Simulation summary

r²SCAN+rVV10 gives AgAlTe2(110) grown on ZnTe(110) an ideal work of adhesion of 0.81 J/m^2, a d_min across the interface of 2.60 Å and an interface dipole of 0.09 eV.

r²SCAN+rVV10 gives Sr2PdO3(101) grown on WSe2(0001) an ideal work of separation (W_sep) of 0.475 J/m^2, a minimum atom–atom distance between film and substrate of 3.07 Å and an interface dipole of -1.69 eV.

r²SCAN+rVV10 predicts that ZrPtGe(001) grown on NbP(101) has an ideal work of separation (W_sep) of 3.19 J/m^2, a minimum atom–atom distance between film and substrate of 2.33 Å and a junction contact potential of 0.00179 eV.

r²SCAN+rVV10 gives tetragonal HfO2(100) grown on CaTiO3(010) an ideal work of separation (W_sep) of 2.07 J/m^2, a minimum atom–atom distance between film and substrate of 1.93 Å and an interface dipole of -0.729 eV.

r²SCAN+rVV10 gives GeAsSe(001) grown on TmN(100) an ideal work of separation (W_sep) of 0.489 J/m^2, a minimum atom–atom distance between film and substrate of 3.01 Å and an interface dipole of 0.592 eV.

r²SCAN+rVV10 gives P-3m1 MgI2(0001) on R-3 SbI3(0001) an ideal work of separation (W_sep) of 0.196 J/m^2, a minimum atom–atom distance between film and substrate of 4.23 Å and an interface dipole of -0.0318 eV.

r²SCAN+rVV10 gives a Sn(100) coating on ZnF2(110) (rutile structure) (remark: this method failed a lab check: a work of adhesion's change between two substrates) a separation work of 0.51 J/m^2, a work of adhesion Wad (at most 2γ_metal) of 0.51 J/m^2 and an equilibrium contact angle of 99 deg.

r²SCAN+rVV10 gives I4/mmm Ca4As2O(101) on Pnma MgB4(001), fit 2 an ideal work of separation (W_sep) of 1.36 J/m^2 and a minimum atom–atom distance between film and substrate of 2.17 Å.

r²SCAN+rVV10 predicts that PtCoO2(0001) grown on SrCaSn(001) (remark: this method failed a lab check: work of separation) has an ideal work of separation (W_sep) of 4.15 J/m^2.

r²SCAN+rVV10 gives CdO(100) grown on MoSe2(0001) an ideal work of separation (W_sep) of 0.555 J/m^2, a minimum atom–atom distance between film and substrate of 3.05 Å and an interface dipole of -0.0132 eV.

r²SCAN+rVV10 gives Mo3Al2C(110) grown on Ag(110) an ideal work of separation (W_sep) of 2.70 J/m^2, a minimum atom–atom distance between film and substrate of 2.57 Å and a junction contact potential of -0.00928 eV.

r²SCAN+rVV10 gives ZnSiAs2(101) grown on ZnGeAs2(101), coincidence cell 2 an ideal work of adhesion of 1.78 J/m^2, a d_min across the interface of 2.36 Å and an interface dipole of 0.01 eV.